Simulation summary

With GGA-PBEsol, we obtain for Y3ZrSn2 [P-4m2] a volume of the unit cell of 159.1 Å³, a number of formula units Z of 1 and a volume per atom of 26.52 Å³. With r2SCAN+rVV10, we obtain for tetragonal AuRbSe2 [P4/mbm] a volume of the conventional unit cell (8 atoms) of 230.8 Å³ and a volume per atom of 28.85 Å³. Calculations on orthorhombic Ge3Si2Sn [Imm2] with DFT-LDA yield a unit-cell volume (Z = 2) of 270.5 Å³. With GGA-PBEsol, we obtain for tetragonal AlW [I4_1/amd] a unit cell volume of 242.2 Å³, a number of formula units Z of 8 and a volume per atom of 15.14 Å³. Calculations on monoclinic MgSc5Si [P2/m] with r2SCAN meta-GGA yield a unit-cell volume of 1278 Å³ and a number of atoms in the cell of 56. With PET-OMat-S (machine-learned potential), we obtain for RuNi2Si3 [P-4m2] a cell volume V (6 atoms) of 81.45 Å³. With r2SCAN+rVV10, we obtain for zinc-blende CdTe [F-43m] a cell volume of 278.6 Å³ and a number of formula units Z of 4. Calculations on tetragonal InTa5Ti2 [P4/mmm] with GGA-PBEsol yield a volume of the conventional unit cell (Z = 1) of 141.7 Å³. Calculations on orthorhombic La4NiS4Sr [Cmcm] with r2SCAN meta-GGA yield a conventional cell volume (Z = 4) of 1025 Å³. With r2SCAN+U, we obtain for rhombohedral AsF6In [R-3m] a conventional cell volume (hexagonal axes, Z = 3) of 372.0 Å³ and a volume per atom of 15.50 Å³. With r2SCAN meta-GGA, we obtain for Sc2V4Ge3C3 [C2/c] a volume of the unit cell of 624.0 Å³, a number of formula units Z of 4 and a volume per atom of 13.00 Å³. Calculations on tetragonal AgPt5Ta2 [P4/mmm] with HSE06 hybrid DFT yield a unit cell volume of 124.9 Å³ and a number of formula units Z of 1. With r2SCAN+rVV10, we obtain for monoclinic GeS4V2 [Pm] a unit cell volume of 128.7 Å³ and a number of formula units Z of 1. Calculations on PbBi30TcSe40S8 [P1] with r2SCAN+rVV10 yield a volume of the conventional unit cell (80 atoms) of 2369 Å³. With r2SCAN+D3(BJ), we obtain for rhombohedral GeHfO3 [R3m] a volume of the unit cell (hexagonal axes) of 209.1 Å³, a number of formula units Z of 3 and a volume per atom of 13.94 Å³. Calculations on orthorhombic Cd4SeTe5Zn2 [Pmm2] with Stillinger-Weber (force field) yield a volume of the conventional unit cell of 371.4 Å³ and a number of formula units Z of 1. Calculations on CdI2-type vanadium(II) chloride with PBE+D3 yield a cell volume of 60.78 Å³ and a number of formula units Z of 1. With rSCAN, we obtain for tetragonal NbW2 [I4/mmm] a unit-cell volume (Z = 2) of 98.66 Å³ and a volume per atom of 16.44 Å³. Calculations on orthorhombic ISSc [Pmmn] with GGA-PBE yield a cell volume (Z = 2) of 201.4 Å³ and a volume per atom of 33.57 Å³. Calculations on orthorhombic Co2PSb [Pmmn] with r2SCAN meta-GGA yield a unit cell volume of 111.7 Å³ and a number of atoms in the cell of 8. With r2SCAN meta-GGA, we obtain for orthorhombic LaS6Tb4 [Cmcm] a cell volume V of 1010 Å³ and a number of formula units Z of 4. Calculations on tetragonal PbPdRuZn [P4mm] with MACE-MPA-0 (machine-learned potential) yield a volume of the conventional unit cell of 67.63 Å³ and a number of atoms in the cell of 4. With r2SCANh, we obtain for orthorhombic HfO16Sn7 [Immm] a unit cell volume of 577.9 Å³ and a number of formula units Z of 2. Calculations on hexagonal BNa3Se3 [P6_3/m] with r2SCAN meta-GGA yield a cell volume V (Z = 2) of 358.4 Å³. With DFT-LDA, we obtain for Cu [Fm-3m] a unit cell volume (4 atoms) of 43.91 Å³ and a volume per atom of 10.98 Å³. With r2SCAN meta-GGA, we obtain for monoclinic Mg11Sc4Si [P2_1/m] a cell volume of 733.1 Å³, a number of formula units Z of 2 and a volume per atom of 22.91 Å³. Calculations on monoclinic aluminum monotelluride (AlTe) [C2/m] with r2SCAN meta-GGA yield a conventional cell volume of 99.86 Å³ and a number of atoms in the cell of 4. With PET-OMAD-S (machine-learned potential), we obtain for In3Ga5Sb8 [Pm] a volume of the conventional unit cell of 492.4 Å³, a number of formula units Z of 1 and a volume per atom of 30.78 Å³. Calculations on rhombohedral BaCuZn2 [R3m] with r2SCAN meta-GGA yield a cell volume (hexagonal axes) of 282.4 Å³ and a number of atoms in the cell of 12. Calculations on tetragonal As2Na2OTi2 [I4/mmm] with r2SCAN meta-GGA yield a cell volume of 250.6 Å³, a number of formula units Z of 2 and a volume per atom of 17.90 Å³. With PET-OMAD-S (machine-learned potential), we obtain for Rh2O3(II)-type indium oxide a unit cell volume of 247.5 Å³ and a number of atoms in the cell of 20. With r2SCAN+rVV10, we obtain for orthorhombic AlIn3Te4 [Pmn2_1] a volume of the conventional unit cell of 523.4 Å³ and a number of formula units Z of 2.